{"compound": "Na2Ti6O13", "space_group": "C2/m", "system": "at 300 K", "method": "r²SCAN", "κ_L [W m⁻¹ K⁻¹]": 2.0, "isotopically pure κ_ph [W m⁻¹ K⁻¹]": 2.0, "lattice thermal conductivity at a grain size of 100 nm [W m⁻¹ K⁻¹]": 1.9, "lattice contribution to the thermal diffusivity [mm²/s]": 0.78, "isochoric volumetric heat capacity [MJ/(m³ K)]": 2.57, "heat-capacity-weighted anharmonic linewidth-to-frequency ratio in percent": 7.5}
{"compound": "HfTa3N4", "space_group": "Pm-3m, #221", "system": "(100) slab", "method": "r²SCAN", "surface energy σ [J m-2]": 1.27}
{"compound": "Ag2PbThBr8", "space_group": "P-1, #2", "method": "r2SCAN+rVV10", "nearest-neighbour bond length d(Ag–Br) [angstrom]": 2.59, "nearest-neighbour bond length d(Th–Br) [angstrom]": 2.82, "nearest-neighbour bond length d(Pb–Br) [angstrom]": 2.98}
{"compound": "TiNb3O6", "space_group": "R-3, #148", "system": "missing oxygen atom, Wyck. 18f, x/a = 0.03, y/b = 0.21, z/c = 0.67", "method": "r2SCAN with HSE06 band edges", "(1+/0) defect level above the top of the valence band [eV]": 0.31, "(1+/0) defect level below the bottom of the conduction band [eV]": 1.05}
{"compound": "FrYZnSe3", "space_group": "Cmcm, #63", "method": "r2SCAN+rVV10", "Y 4d orbital occupancy per atom": 1.8, "Zn 3d orbital occupancy per atom": 10, "occupied Zn 3d band center relative to the valence band maximum [eV]": -6.35, "Se 4p orbital occupancy per atom": 5.0, "occupied Se 4p band center relative to the valence band maximum [eV]": -1.74}
{"compound": "WRu", "space_group": "Pmma, #51", "method": "r2SCAN+D3(BJ)", "electronic density of states near the Fermi level (within about 0.2 eV) [states/eV per atom]": 0.983, "⟨v_F⟩ [10⁵ m/s]": 3.959}
{"compound": "Zn2SiO4 phase II", "system": "(110) slab", "method": "r²SCAN", "remark": "about 1.9 eV less on a face of like energy", "E_vac − E_CBM (semilocal DFT) [eV]": 5.26, "surface ionization potential (semilocal DFT) [eV]": 8.67}
{"compound": "K3ScSi2O7", "space_group": "P63/mmc", "system": "at 300 K", "method": "r²SCAN", "median group velocity of heat-carrying phonons [km/s]": 2.9}
{"compound": "B4TeO8", "space_group": "C2/c, #15", "method": "r²SCAN", "phonon free energy at 50 K [meV/atom]": 118, "phonon free energy at 100 K [meV/atom]": 118, "phonon free energy at 200 K [meV/atom]": 114, "phonon free energy at 298 K [meV/atom]": 106, "phonon free energy at 600 K [meV/atom]": 55, "phonon free energy at 1000 K [meV/atom]": -60}
{"compound": "W3S2Se2Te2", "space_group": "P3m1, #156", "system": "at 1 GPa", "method": "r2SCAN+D3(BJ)", "hole conductivity effective mass (directional harmonic mean) [m_e]": 0.916}
{"compound": "antiperovskite FeCo3N", "method": "r²SCAN", "theoretical bandgap energy [eV]": 0.00}
{"compound": "Co3Si", "space_group": "P6_3/mmc, #194", "method": "r2SCAN with spin–orbit coupling", "orbital magnetic moment of cobalt with spins along c [μB]": 0.035, "Co orbital magnetic moment (spin quantization axis along a) [μB]": 0.064}
{"compound": "FrAs2", "space_group": "C2/m, #12", "method": "r2SCAN+rVV10", "formation energy relative to the convex hull [meV/atom]": 37, "crystal density [g/cc]": 5.96, "E_form (SOC) [eV/atom]": -0.452}
{"compound": "AuMg4", "space_group": "I4/mmm, #139", "method": "HSE06", "theoretical bandgap energy [eV]": 0.00}
{"compound": "CsYCdSe3", "space_group": "Cmcm, #63", "method": "r2SCAN+rVV10", "principal component of the electric field gradient at the cadmium site [×10²¹ V/m²]": -7.09, "cadmium electric field gradient (EFG) asymmetry parameter": 0.06}
{"compound": "Ba3SrTa2O9", "space_group": "P-3m1, #164", "method": "r²SCAN", "hole effective mass in the ab plane [m_e]": 2.6, "hole effective mass along the c axis [m_e]": 3.9}
{"compound": "SrBaBi", "space_group": "I4/mmm, #139", "method": "LDA", "theoretical bandgap energy [eV]": 0.00}
{"compound": "Y2RhAl4Ge2", "space_group": "I4/mmm", "method": "r²SCAN", "interband ε_2 at 0.5 eV": 23, "interband ε_2 at 0.75 eV": 24, "interband ε_2 at 1 eV": 21, "interband ε_2 at 1.25 eV": 21, "interband ε_2 at 1.5 eV": 18, "interband ε_2 at 2 eV": 14}
{"compound": "K6TiF12", "space_group": "R-3, #148", "method": "HSE06", "theoretical single-spin-channel band gap [eV]": 6.73}
{"compound": "La4Bi2PN2", "space_group": "C2/m", "method": "r2SCAN+rVV10", "5d-projected local density of states at the Fermi level per eV per lanthanum atom": 0.073, "4f-projected local density of states at the Fermi level per eV per lanthanum atom": 0.040, "6s-projected local density of states at the Fermi level per eV per bismuth atom": 0.006, "6p-projected local density of states at the Fermi level per eV per bismuth atom": 0.69, "3p-projected local density of states at the Fermi level per eV per phosphorus atom": 0.24, "2p-projected local density of states at the Fermi level per eV per nitrogen atom": 0.10}
{"compound": "amorphous Al49Si34La17 oxynitride with 8% N", "method": "r2SCAN+rVV10", "remark": "a learned potential made the glass", "harmonic c_V at 500 K [J g⁻¹ K⁻¹]": 0.749, "harmonic c_V at 600 K [J g⁻¹ K⁻¹]": 0.789}
{"compound": "Ag2CdGeS2Te2", "space_group": "Fmm2", "method": "PET-OMat-S (machine-learned potential)", "shear modulus (VRH average) [GPa]": 12.98, "Young's modulus (Voigt–Reuss–Hill average) [GPa]": 35.41, "VRH Poisson's ratio": 0.364, "longitudinal wave velocity of the polycrystalline aggregate [km/s]": 3.383, "v_t (polycrystal) [km/s]": 1.563, "θ_D from the mean sound velocity [K]": 172.4}
{"compound": "FrBiBr6", "space_group": "R-3", "method": "SOGGA", "lowest optical phonon frequency at Γ (imaginary shown as negative) [cm⁻¹]": 18.31}
{"compound": "Bi2OS2", "space_group": "Cmc2_1, #36", "system": "n-type conduction", "method": "HSE06 with spin–orbit coupling", "largest ratio of power factor to scattering time at 300 K [×10¹⁰ W/(m K² s)]": 3.8, "largest ratio of power factor to scattering time at 600 K [×10¹⁰ W/(m K² s)]": 14, "largest ratio of power factor to scattering time at 900 K [×10¹⁰ W/(m K² s)]": 25}
{"compound": "Ca4SnSe5", "space_group": "C2/m, #12", "system": "p-type carriers", "method": "HSE06 with spin–orbit coupling", "S at carrier concentration 1e+18 cm⁻³ and T = 900 K [μV/K]": 721, "S at carrier concentration 1e+19 cm⁻³ and T = 900 K [μV/K]": 523, "S at carrier concentration 1e+20 cm⁻³ and T = 900 K [μV/K]": 325, "S at carrier concentration 1e+21 cm⁻³ and T = 900 K [μV/K]": 131}
{"compound": "tetragonal TlS", "space_group": "I4/mcm, #140", "method": "r2SCAN+rVV10", "principal component of the electric field gradient at the sulfur site [×10²¹ V/m²]": -11.3, "sulfur electric field gradient (EFG) asymmetry parameter": 0.52, "magnitude of the S quadrupole coupling constant [MHz]": 19.0, "position of the highest-frequency peak in the sulfur NQR spectrum [MHz]": 9.91}
{"compound": "CaLaFeSnO6", "space_group": "Pc, #7", "method": "r2SCAN+U", "mean atomic volume [Å^3/atom]": 12.4}
{"compound": "aragonite CaCO3", "system": "chlorine dopant on an oxygen site, Wyck. 4c, x/a = 0.1, y/b = 0.25, z/c = 0.58", "method": "r2SCAN with HSE06 band edges", "zero-phonon line for electron capture in charge state 0 [eV]": 3.19, "lattice relaxation energy for electron capture by the 0 charge state [eV]": 2.83, "mean phonon energy E_ph for capture of an electron by the 0 charge state [meV]": 72, "lower bound on the Huang–Rhys factor S for electron capture in charge state 0": 39.6, "classical activation energy for non-radiative electron capture by a centre of charge 0 [eV]": 0.01}
{"compound": "Sc2GeTe4", "space_group": "R-3m, #166", "method": "HSE06", "formation enthalpy [eV/atom]": -0.98}
{"compound": "amorphous hafnium magnesium oxide (Hf0.52Mg0.48O1.52)", "method": "r2SCAN+rVV10", "remark": "a learned potential made the glass", "mass per unit volume [g/cc]": 7.199, "elastic modulus (E) [GPa]": 143.669, "average cation CN": 5.681, "bond length (mean) [angstrom]": 2.075, "formation energy per atom [eV/atom]": -3.411}
{"compound": "C7H8Se", "space_group": "P2_1, #4", "system": "at 2 GPa", "method": "SCAN+rVV10", "mean atomic volume [Å^3/atom]": 9.1}
{"compound": "Ag2ZnF8", "space_group": "P2_1/c, #14", "system": "at T = 300 K", "method": "r²SCAN", "50% thermal conductivity accumulation frequency [cm⁻¹]": 38, "90% thermal conductivity accumulation frequency [cm⁻¹]": 140}